Simulation summary

Compound & Space group & Functional & Result \\
\hline
Ag2SnBi & Pbcm & r2SCAN+rVV10 & energy above hull 97 meV/atom; cohesive energy 2.99 eV/atom; states at Fermi level 0.35 per eV per atom; unenhanced Sommerfeld coefficient 3.28 mJ/(mol K²); density 9.43 g/cm³; formation energy with spin-orbit coupling 0.102 eV/atom \\
Mn4Rh2As3 & Amm2 & r²SCAN & energy above hull 10 meV/atom; cohesive energy 4.07 eV/atom; states at Fermi level 0.38 per eV per atom; unenhanced Sommerfeld coefficient 8.01 mJ/(mol K²); density 7.89 g/cm³ \\
Na$_{2}$Pd$_{2}$NpS$_{4}$ & C2/m & r²SCAN & energy above hull 130 meV/atom; cohesive energy 4.09 eV/atom; states at Fermi level 0.31 per eV per atom; unenhanced Sommerfeld coefficient 6.57 mJ/(mol K²); density 5.63 g/cm³; formation energy with spin-orbit coupling -1.144 eV/atom \\
TiPd$_{12}$Cu$_{3}$ & P4/mmm & r²SCAN & energy above hull 30 meV/atom; cohesive energy 4.32 eV/atom; states at Fermi level 0.96 per eV per atom; unenhanced Sommerfeld coefficient 36.3 mJ/(mol K²); density 10.99 g/cm³ \\
ordered BaGa$_{3.5}$Al$_{0.5}$ & P$\bar{4}$m2 & r²SCAN & energy above hull 4 meV/atom; cohesive energy 3.24 eV/atom; states at Fermi level 0.23 per eV per atom; unenhanced Sommerfeld coefficient 2.70 mJ/(mol K²); density 5.86 g/cm³ \\
TaNiRhPd & Pmmm & r²SCAN & energy above hull 38 meV/atom; cohesive energy 5.99 eV/atom; states at Fermi level 0.14 per eV per atom; unenhanced Sommerfeld coefficient 1.32 mJ/(mol K²); density 13.38 g/cm³; formation energy with spin-orbit coupling -0.460 eV/atom \\
Sc$_{12}$Co$_{6}$Sb & Im$\bar{3}$ & r²SCAN & energy above hull 42 meV/atom; cohesive energy 4.46 eV/atom; states at Fermi level 0.50 per eV per atom; unenhanced Sommerfeld coefficient 22.4 mJ/(mol K²); density 4.65 g/cm³; formation energy with spin-orbit coupling -0.290 eV/atom \\
Ag$_{2}$GaS$_{3}$ & Cc & r²SCAN & energy above hull 76 meV/atom; cohesive energy 3.29 eV/atom; states at Fermi level 0.62 per eV per atom; unenhanced Sommerfeld coefficient 8.76 mJ/(mol K²); density 4.81 g/cm³ \\
SrMgZn & P-62m & r²SCAN & energy above hull 23 meV/atom; cohesive energy 1.81 eV/atom; states at Fermi level 0.68 per eV per atom; unenhanced Sommerfeld coefficient 4.80 mJ/(mol K²); density 3.53 g/cm³ \\
TaH$_{2}$ & Fm$\bar{3}$m & r²SCAN & energy above hull 45 meV/atom; cohesive energy 4.32 eV/atom; states at Fermi level 0.34 per eV per atom; unenhanced Sommerfeld coefficient 2.43 mJ/(mol K²); density 13.24 g/cm³; formation energy with spin-orbit coupling -0.108 eV/atom \\
ScIrPtIn & I$\bar{4}$m2 & r²SCAN & energy above hull 15 meV/atom; cohesive energy 5.69 eV/atom; states at Fermi level 0.24 per eV per atom; unenhanced Sommerfeld coefficient 2.24 mJ/(mol K²); density 13.46 g/cm³; formation energy with spin-orbit coupling -0.853 eV/atom \\
Sr$_{2}$NiIr$_{3}$Sn$_{4}$ & P$\bar{4}$m2 & r²SCAN & energy above hull 30 meV/atom; cohesive energy 4.74 eV/atom; states at Fermi level 0.68 per eV per atom; unenhanced Sommerfeld coefficient 16.0 mJ/(mol K²); density 9.65 g/cm³; formation energy with spin-orbit coupling -0.462 eV/atom \\
Rh$_{2}$AuSi & P4/mmm & r²SCAN & energy above hull 54 meV/atom; cohesive energy 5.25 eV/atom; states at Fermi level 0.50 per eV per atom; unenhanced Sommerfeld coefficient 4.72 mJ/(mol K²); density 12.63 g/cm³; formation energy with spin-orbit coupling -0.508 eV/atom \\
Sr4AlSi3 & Pmm2 & r²SCAN & energy above hull 18 meV/atom; cohesive energy 3.58 eV/atom; states at Fermi level 0.25 per eV per atom; unenhanced Sommerfeld coefficient 4.80 mJ/(mol K²); density 3.29 g/cm³ \\
Ti$_{6}$MnBi$_{2}$ & P$\bar{6}$2m & r²SCAN & energy above hull 77 meV/atom; cohesive energy 4.14 eV/atom; states at Fermi level 0.64 per eV per atom; unenhanced Sommerfeld coefficient 13.59 mJ/(mol K²); density 7.52 g/cm³; formation energy with spin-orbit coupling -0.131 eV/atom \\
PaHI$_{2}$ & R3m & r2SCAN+rVV10 & energy above hull 0.0 meV/atom; cohesive energy 3.99 eV/atom; states at Fermi level 0.06 per eV per atom; unenhanced Sommerfeld coefficient 0.56 mJ/(mol K²); density 7.38 g/cm³; formation energy with spin-orbit coupling -0.938 eV/atom \\
SrCoSb2 & P21/m & r2SCAN+rVV10 & energy above hull 102 meV/atom; cohesive energy 3.66 eV/atom; states at Fermi level 0.35 per eV per atom; unenhanced Sommerfeld coefficient 3.32 mJ/(mol K²); density 6.28 g/cm³; formation energy with spin-orbit coupling -0.530 eV/atom \\
YCmO4 & R-3m & r²SCAN & energy above hull 67 meV/atom; cohesive energy 6.27 eV/atom; states at Fermi level 0.67 per eV per atom; unenhanced Sommerfeld coefficient 1.89 ×10⁻⁴ k_B/K per atom; density 8.60 g/cm³; net moment 5 μB per formula unit \\
MgAgAs-type YAuPb & - & r²SCAN & energy above hull 0.0 meV/atom; cohesive energy 4.28 eV/atom; states at Fermi level 0.03 per eV per atom; unenhanced Sommerfeld coefficient 0.24 mJ/(mol K²); density 10.43 g/cm³; formation energy with spin-orbit coupling -0.843 eV/atom \\
Ba$_{2}$Pt$_{2}$In$_{3}$Sn & Cm & r²SCAN & energy above hull 14 meV/atom; cohesive energy 4.02 eV/atom; states at Fermi level 0.51 per eV per atom; unenhanced Sommerfeld coefficient 9.60 mJ/(mol K²); density 8.57 g/cm³; formation energy with spin-orbit coupling -0.771 eV/atom \\
MgCr2Ir3 & P4/mmm & r²SCAN & energy above hull 33 meV/atom; cohesive energy 5.28 eV/atom; states at Fermi level 0.68 per eV per atom; unenhanced Sommerfeld coefficient 9.60 mJ/(mol K²); density 13.86 g/cm³; formation energy with spin-orbit coupling -0.265 eV/atom \\
CeCuNpS$_{4}$ & P2$_{1}$/m & r²SCAN & energy above hull 58 meV/atom; cohesive energy 5.14 eV/atom; states at Fermi level 0.31 per eV per atom; unenhanced Sommerfeld coefficient 5.11 mJ/(mol K²); density 6.42 g/cm³; formation energy with spin-orbit coupling -1.678 eV/atom \\
Ti$_{2}$Ir$_{3}$Zn & P4/mmm & r²SCAN & energy above hull 68 meV/atom; cohesive energy 6.15 eV/atom; states at Fermi level 0.62 per eV per atom; unenhanced Sommerfeld coefficient 8.70 mJ/(mol K²); density 14.1 g/cm³; formation energy with spin-orbit coupling -0.770 eV/atom \\
Au4Zn3 & R-3 & r²SCAN & energy above hull 15 meV/atom; cohesive energy 2.78 eV/atom; states at Fermi level 0.24 per eV per atom; unenhanced Sommerfeld coefficient 3.99 mJ/(mol K²); density 14.62 g/cm³; formation energy with spin-orbit coupling -0.201 eV/atom \\
TbNi₂B₂ & C2/c & r²SCAN & energy above hull 0.0 meV/atom; states at Fermi level 0.44 per eV per atom; unenhanced Sommerfeld coefficient 5.15 mJ/(mol K²); density 8.22 g/cm³ \\
Ca$_{2}$PdZn$_{3}$Ge$_{4}$ & P$\bar{4}$m2 & r²SCAN & energy above hull 55 meV/atom; cohesive energy 3.26 eV/atom; states at Fermi level 0.34 per eV per atom; unenhanced Sommerfeld coefficient 8.1 mJ/(mol K²); density 5.89 g/cm³ \\
MgPtAu & Cm & r²SCAN & energy above hull 35 meV/atom; cohesive energy 4.22 eV/atom; states at Fermi level 0.23 per eV per atom; unenhanced Sommerfeld coefficient 1.62 mJ/(mol K²); density 14.22 g/cm³; formation energy with spin-orbit coupling -0.602 eV/atom \\
Mg$_{3}$PdAu$_{2}$ & P4/mmm & r²SCAN & energy above hull 2 meV/atom; cohesive energy 3.33 eV/atom; states at Fermi level 0.30 per eV per atom; unenhanced Sommerfeld coefficient 4.20 mJ/(mol K²); density 9.39 g/cm³; formation energy with spin-orbit coupling -0.652 eV/atom \\
FeRh$_{5}$ & C2/m & r²SCAN & energy above hull 22 meV/atom; cohesive energy 5.37 eV/atom; states at Fermi level 1.05 per eV per atom; unenhanced Sommerfeld coefficient 14.82 mJ/(mol K²); density 11.65 g/cm³ \\
VNi$_{6}$Sn & P4/mmm & r²SCAN & energy above hull 12 meV/atom; cohesive energy 4.65 eV/atom; states at Fermi level 0.60 per eV per atom; unenhanced Sommerfeld coefficient 11.36 mJ/(mol K²); density 9.25 g/cm³; formation energy with spin-orbit coupling -0.167 eV/atom \\
Sc$_{3}$Ni$_{6}$Si$_{2}$ & Im$\bar{3}$m & r²SCAN & energy above hull 16 meV/atom; cohesive energy 5.19 eV/atom; states at Fermi level 0.38 per eV per atom; unenhanced Sommerfeld coefficient 9.9 mJ/(mol K²); density 6.04 g/cm³ \\
Mn$_{2}$NiN & P6$_{3}$/mmc & r²SCAN & energy above hull 127 meV/atom; cohesive energy 4.30 eV/atom; states at Fermi level 0.49 per eV per atom; unenhanced Sommerfeld coefficient 4.64 mJ/(mol K²); density 7.01 g/cm³ \\